{"formula": "alpha-manganese molybdate", "case": "double counting: following, bands: r2scan, kelvin: 600", "xc": "r2SCAN+DMFT at 600 K", "smaller of the magnetic-ion shares of the valence and conduction band edge states in DMFT, taken as 0 when no gap exists or a wide band sets it [%]": 3}
{"formula": "RbMgSn", "sg": "C2/m", "xc": "r2SCAN shifted to the HSE06 gap", "calculated offset of the absorption onset above the band gap [eV]": 0.19, "lowest photon energy with direct absorption coefficient α_dir ≥ 10 μm⁻¹ [eV]": 1.07, "direct optical absorption coefficient α at λ = 589 nm [per μm]": 30, "theoretical maximum power conversion efficiency of a 0.5 μm thick solar cell from direct absorption [%]": 9.4}
{"formula": "monoclinic MgGa₂TeO₆(100) slab", "sg": "C2/c", "case": "Ga termination above O", "xc": "DFT-r2SCAN", "surface energy γ [J/m2]": 1.00}
{"formula": "Ba7Nb(BO3)6", "sg": "R-3", "xc": "DFT-HSE06", "high-frequency dielectric constant": 3.09, "refr. index": 1.76, "birefringence Δn": 0.019, "reflectance R (hν < Eg)": 0.075, "αel [Å³ per formula unit]": 46.8}
{"formula": "Hg2SnF8", "sg": "C2/m", "xc": "r2SCAN shifted to the HSE06 gap", "n (E ∥ b, λ = 589 nm)": 1.61, "refractive index at 589 nm at 44° to the c axis": 1.67, "refractive index at 589 nm for light polarized at 25° to a": 1.68}
{"formula": "monoclinic Sr₂YMoO₆", "sg": "P2₁/c", "xc": "r2SCAN+U", "volume per atom [Å³/atom]": 13.9}
{"formula": "Ba2In3Sn", "sg": "Cm", "xc": "DFT-r2SCAN", "elastic stiffness C11 [GPa]": 68.5, "elastic stiffness C12 [GPa]": 17.1, "elastic stiffness C13 [GPa]": 18.2, "elastic stiffness C22 [GPa]": 70.0, "elastic stiffness C23 [GPa]": 27.7, "elastic stiffness C33 [GPa]": 43.7}
{"formula": "orthorhombic Ca₂PtO₄", "sg": "Cmmm", "case": "p-type conduction", "xc": "HSE06 + SOC", "thermoelectric power (TEP) at 900 K with doping of 1e+18 per cubic centimetre [μV/K]": 767, "thermoelectric power (TEP) at 900 K with doping of 1e+19 per cubic centimetre [μV/K]": 569, "thermoelectric power (TEP) at 900 K with doping of 1e+20 per cubic centimetre [μV/K]": 371, "thermoelectric power (TEP) at 900 K with doping of 1e+21 per cubic centimetre [μV/K]": 181}
{"formula": "NbIr(110) (P4/mmm) with a RuAl(110) (Pm-3m) overlayer", "xc": "r2SCAN+rVV10", "work of interfacial separation [J/m2]": 5.33, "shortest interatomic distance across the interface [Å]": 2.39, "work function difference (film minus the substrate) [eV]": 0.237}
{"formula": "BaSrTi₂O₆(110) (I4mm) [perovskite (100)] with a PrMg(100) (Pm-3m) overlayer", "xc": "r2SCAN+rVV10", "shortest interatomic distance across the interface [Å]": 2.53, "interfacial dipole shift [eV]": -1.49}
{"formula": "GaVO4", "sg": "C2/m", "case": "Mo on V's site", "xc": "r2SCAN with HSE06 band edges", "remark": "further charges may be stable", "(1+/0) level relative to the valence band maximum [eV]": 2.92}
{"formula": "Dy2ZnS4", "sg": "Pnma", "xc": "DFT-r2SCAN", "electron Fröhlich parameter αe": 1.76, "polaronic binding energy of a conduction electron [meV]": 65, "polaronic electron mass [mₑ]": 0.89, "hole Fröhlich coupling constant": 1.77, "hole polaron stabilization energy [meV]": 65, "effective mass of the hole polaron [mₑ]": 0.97}
{"formula": "NaBeCl3", "sg": "P-1", "xc": "r2SCAN+rVV10", "me* (DOS) [mₑ]": 0.46, "300 K effective density of conduction-band states NC [per cm³]": 7.9e+18, "gap to the next-higher conduction band [eV]": 1.69, "effective mass of a hole (m*h) [mₑ]": 4.1, "hole DOS mass mdh [mₑ]": 8.9, "effective DOS Nv (T = 300 K) [per cm³]": 6.7e+20}
{"formula": "ScPd", "sg": "Pnma", "xc": "DFT-r2SCAN", "Sc 3d orbital occupancy per atom": 1.7, "barycentre of the filled part of the Sc 3d band referenced to the Fermi energy [eV]": -2.19, "Pd 4d orbital occupancy per atom": 9.3, "barycentre of the filled part of the Pd 4d band referenced to the Fermi energy [eV]": -3.67}
{"formula": "cubic Zn₈TeSe₇(110) slab", "sg": "F-43m", "xc": "DFT-r2SCAN", "surface energy γ [J/m2]": 0.39}
{"formula": "monoclinic Sr₆Bi₂AsSe", "sg": "P2₁/c", "xc": "r2SCAN+rVV10", "net magnetization [μB/atom]": 0.10}
{"formula": "Heusler Ni2TiGa", "sg": "Fm-3m", "case": "Ga and Ni on each other's sites, charge: 0", "xc": "DFT-r2SCAN", "close anti-site pair energy [eV]": 1.61}
{"formula": "monoclinic Ag₂ZnF₈", "sg": "P2₁/c", "xc": "DFT-r2SCAN", "average second-order on-site IFC of Ag atoms [N/m]": 464, "average second-order on-site IFC of Zn atoms [N/m]": 166, "average second-order on-site IFC of F atoms [N/m]": 129}
{"formula": "monoclinic RbSr₂IO₆", "sg": "P2₁/c", "xc": "DFT-r2SCAN", "Rb 4p orbital occupancy per atom": 5.9, "occupied Rb 4p band centre relative to the VBM [eV]": -9.25, "I 5p orbital occupancy per atom": 1.4, "occupied I 5p band centre relative to the VBM [eV]": -5.50, "O 2p orbital occupancy per atom": 5.1, "occupied O 2p band centre relative to the VBM [eV]": -1.83}
{"formula": "monoclinic Tl₃Sr₂NpS₆", "sg": "C2/m", "xc": "DFT-HSE06", "calculated smallest direct gap [eV]": 1.44}
{"formula": "Ca3Fe2Ge3O12", "sg": "Ia-3d", "xc": "r2SCAN + SOC", "μ_orb of Fe (spins ∥ a) [Bohr magnetons]": 0.011}
{"formula": "P-4m2 Ga2AsP(001) [zincblende (100)] on P43212 ZnP2(001)", "xc": "r2SCAN+rVV10 with HSE06 band edges", "valence band offset Ev(film) − Ev(substrate) [eV]": 0.36, "conduction band offset Ec(film) − Ec(substrate) [eV]": -0.01}
{"formula": "Li2MgPbSe4", "sg": "I-4", "xc": "DFT-HSE06", "softest optical mode frequency at q = 0 (negative if unstable) [cm-1]": 65.29}
{"formula": "tetragonal Mg₆CuIn", "sg": "I4/mmm", "xc": "DFT-r2SCAN", "hyperbolic spectral bandwidth Δ(ħω) [eV]": 0.00, "⟨ε2^inter⟩ (800–2500 nm)": 56}